Simulation summary

[r2SCAN] NaMgBO3 [P213]: magnetic moment per formula unit = 0.00 μB
[r2SCAN+rVV10] Sc3NCl3 [R-3]: total spin moment per formula unit = 0.00 μB
[r2SCAN+U] LaV3O6 (lanthanum vanadium oxide) [Cmcm]: total magnetic moment = 0.00 μB/formula unit
[r2SCAN+SOC] Co6BSn2 [Fm-3m] (remark: doubtful: the run may have ended in a false, metastable or unconverged electronic or spin state; other calculations of this phase find no net moment): net magnetic moment = 6.70 μB/formula unit
[r2SCAN] aluminum phosphate [P21]: magnetic moment per formula unit = 0.00 μB
[r2SCAN] Tb6FeSb2 (terbium iron antimonide) [P-62m] (remark: 4f moments left out): magnetic moment per formula unit = 0.50 μB
[PBE] intermetallic VAu2Cu [Fmmm]: magnetic moment per formula unit = 0.00 μB
[PBEsol] MnCo3Si4 [R3]: net magnetic moment = 1.48 μB per formula unit
[r2SCAN] EuBi2S4 [R-3m] (remark: the magnetic order is undecided): total spin moment = 6.98 μB/formula unit
[r2SCAN] Sc5P4S [I4/m]: magnetic moment = 0.00 μB/formula unit
[PBE] W2Fe21C6 [Fm-3m]: total magnetic moment = 34.57 μB per formula unit
[PBEsol] VWO5 (vanadium tungsten oxide) [Amm2] (remark: another spin order may be lower): net magnetic moment = 0.74 μB/formula unit
[LDA] intermetallic FeGaPb [F-43m] (remark: not the ground state): magnetic moment per formula unit = 1.31 μB
[PBEsol] PuCo2Si2 (plutonium cobalt silicide) [Fmmm]: total magnetic moment per formula unit = 0.00 μB
[r2SCAN] intermetallic SrTi2Al20 [Fd-3m]: net magnetic moment = 0.00 μB per formula unit
[PBEsol] Zr3CBi [Cmcm]: magnetic moment = 0.00 μB per formula unit
[r2SCAN] intermetallic TiV3 [P4/nmm]: net magnetic moment = 0.00 μB/formula unit
[r2SCAN+rVV10] TlAgTe2 [P4/nmm]: total spin moment = 0.00 μB/formula unit
[r2SCAN] TbHoAl4 [F-43m] (remark: 4f moments left out): total magnetic moment = 0.00 μB per formula unit
[r2SCAN] Mo9Ge (molybdenum germanide) [R-3m]: total spin moment = 0.00 μB per formula unit
[PBEsol] Mn3FeCo2 [P4/mmm] (remark: another spin order may be lower): total spin moment per formula unit = 10.98 μB
[r2SCAN+rVV10] ScCo2P (scandium cobalt phosphide) [Fm-3m]: magnetic moment = 2.0 μB/formula unit
[r2SCAN] Fe6Ir2GaGe3 (iron iridium gallium germanide) [P-6m2]: total spin moment = 15.75 μB per formula unit
[r2SCAN] Na2BiAuCl6 (sodium bismuth gold chloride) [R3]: total magnetic moment per formula unit = 0.00 μB